First-principles data

Q: What does SevenNet-l3i5 (machine-learned potential) give for monoclinic ordered Sn0.25Si0.75 [P2/m]?
A: The unit-cell volume (8 atoms) is 189.7 Å³.

Q: What does r2SCAN give for tetragonal CuAlSi2P4 [I-4]?
A: The unit-cell volume is 295.4 Å³ and the number of formula units Z is 2.

Q: What does PET-MAD-S 1.6 (machine-learned potential) give for Li3LaAg2Au2 [C2/m]?
A: The unit-cell volume is 302.2 Å³ and the number of atoms in the cell is 16.

Q: What does LDA give for tetragonal CdInGaSe4 [I-4]?
A: The unit-cell volume (Z = 2) is 355.2 Å³.

Task: estimate the PBEsol result for CaAgAs [P63mc].
Answer: unit-cell volume (Z = 2) 127.6 Å³

Task: estimate the r2SCAN result for UCo5 [R-3m].
Answer: unit-cell volume (hexagonal axes) 709.0 Å³ and number of formula units Z 9

Q: What does r2SCAN give for orthorhombic Sr2Lu2O5 [Pbam]?
A: The unit-cell volume is 536.8 Å³ and the number of formula units Z is 4.

Q: What does PBEsol give for trigonal ZrWVC3 [P3m1]?
A: The unit-cell volume (Z = 1) is 62.95 Å³ and the volume per atom is 10.49 Å³.

Task: estimate the PBE result for Ca2MnZn2Ga9 [C222].
Answer: unit-cell volume (Z = 2) 527.8 Å³ and volume per atom 18.85 Å³

Task: estimate the r2SCAN+rVV10 result for monoclinic InAlSnO4 [C2/m].
Answer: unit-cell volume (Z = 20) 1954 Å³

Q: What does LDA give for trigonal Sc2Ge2S5 [P-3m1]?
A: The unit-cell volume (9 atoms) is 174.6 Å³ and the volume per atom is 19.41 Å³.

Q: What does rigid-ion Morse (force field) give for tetragonal ZrGe3O8 [P-4m2]?
A: The unit-cell volume (12 atoms) is 135.7 Å³.

Q: What does r2SCAN give for Li2MoO4 [Fd-3m]?
A: The unit-cell volume is 595.3 Å³ and the number of atoms in the cell is 56.

Q: What does r2SCAN give for Mn2FeNi9 [P-3m1]?
A: The unit-cell volume is 132.7 Å³ and the number of atoms in the cell is 12.

Q: What does PBEsol give for rhombohedral Ba2SrPt3Sb3 [R32]?
A: The unit-cell volume (hexagonal axes) is 756.0 Å³ and the number of atoms in the cell is 27.

Q: What does PBE give for tetragonal CsIr2GaSi [I4mm]?
A: The unit-cell volume (Z = 2) is 254.2 Å³ and the volume per atom is 25.42 Å³.

Task: estimate the LDA result for tetragonal TiRh [P4/nmm].
Answer: unit-cell volume (4 atoms) 57.21 Å³

Task: estimate the rVV10 result for rhombohedral ReCl3 [R-3m].
Answer: unit-cell volume (hexagonal axes) 1837 Å³ and number of formula units Z 18

Q: What does HSE06+D3 give for Fe3Al [Fm-3m]?
A: The unit-cell volume is 195.8 Å³ and the number of atoms in the cell is 16.

Q: What does r2SCAN give for tetragonal Sr2HfSnO6 [I4/m]?
A: The unit-cell volume (Z = 2) is 269.0 Å³.

Task: estimate the LDA result for tetragonal SnCSi6 [P-42m].
Answer: unit-cell volume (Z = 1) 145.2 Å³

Q: What does rVV10 give for α-SnS?
A: The unit-cell volume is 207.7 Å³ and the number of formula units Z is 4.

Task: estimate the PET-OMat-S (machine-learned potential) result for tetragonal Ti3CrRu4 [P4/mmm].
Answer: unit-cell volume (8 atoms) 114.5 Å³

Task: estimate the GFN1-xTB (tight binding) result for tetragonal Ge5Sn [I-4m2].
Answer: unit-cell volume 306.1 Å³ and number of atoms in the cell 12

Task: estimate the r2SCAN result for monoclinic Ga5AlN3Sb3 [Cm].
Answer: unit-cell volume 441.8 Å³ and number of formula units Z 2

Q: What does SevenNet-l3i5 (machine-learned potential) give for rhombohedral PbSnZn2Se4 [R3m] (remark: doubtful: this method may have relaxed the cell to another structure than the given one)?
A: The unit-cell volume (hexagonal axes, Z = 3) is 638.4 Å³.

Q: What does r2SCAN give for orthorhombic Ni3Ga2GeSi3 [Cmce]?
A: The unit-cell volume is 970.6 Å³ and the number of atoms in the cell is 72.

Q: What does SevenNet-l3i5 (machine-learned potential) give for K2HfH2F4 [Amm2]?
A: The unit-cell volume (Z = 2) is 258.4 Å³.

Q: What does rMS-RPBEl give for trigonal In3PBi2 [P3m1]?
A: The unit-cell volume is 207.5 Å³ and the number of atoms in the cell is 6.

Task: estimate the LDA result for rhombohedral CsYS2 [R3m].
Answer: unit-cell volume (hexagonal axes, 12 atoms) 326.1 Å³

Q: What does HSE06 give for hexagonal SnZnSSe [P63mc]?
A: The unit-cell volume (8 atoms) is 227.2 Å³.

Task: estimate the PET-OMAD-S (machine-learned potential) result for Nb3CN [R3m].
Answer: unit-cell volume (hexagonal axes) 187.1 Å³ and number of atoms in the cell 15